Task: estimate the SCAN result for pyrite-type PdAs2.
Answer: average DOS within approximately ±0.4 eV of the Fermi level 0.232 states/eV per atom

Q: What does r2SCAN+rVV10 shifted to the HSE06 gap give for CuC3N2H4Cl3 (P-1, #2)?
A: The direct absorption edge (α = 1 μm⁻¹) is 2.94 eV, the theoretical offset of the absorption onset above the band gap is 0.02 eV, the direct absorption edge (α = 10 μm⁻¹) is 2.95 eV, the direct absorption coefficient at 589 nm is 0.00 per μm and the ideal solar cell efficiency for a 0.5 μm thick absorber with direct absorption only is 4.8 %.

Q: What does r²SCAN give for TiMoSn4 (I4/mcm)?
A: The 5p-projected electron count per Sn site in the occupied bands is 2.6 and the E_F-referenced center of mass of the occupied Sn 5p partial DOS is -3.10 eV.

Q: What does r²SCAN give for PdRhHf4 (Cmmm, #65)?
A: The density of states at the Fermi level is 0.59 per eV per atom.

Q: What does r²SCAN give for Mo7W (R-3m, #166)?
A: The density of states at the Fermi level is 0.49 per eV per atom.

Q: What does r2SCAN and r2SCAN+rVV10 give for C6H8BKN4 (Cmc21, #36) (remark: signs depend on the cell's orientation)?
A: The r33 (ionic) is -1.60 pm/V, the r23 (ionic) is 0.38 pm/V, the r42 (ionic) is 0.37 pm/V, the r13 (ionic) is 0.16 pm/V and the r51 (ionic) is -0.13 pm/V.

Task: estimate the LDA result for RhHfP (P-62m, #189) (on the lattice of TaRhP).
Answer: average DOS within approximately ±0.2 eV of the Fermi level 0.495 states/eV per atom

Task: estimate the LMBJ result for AlZnPSe (R3m, #160).
Answer: electron effective mass m* 0.41 m0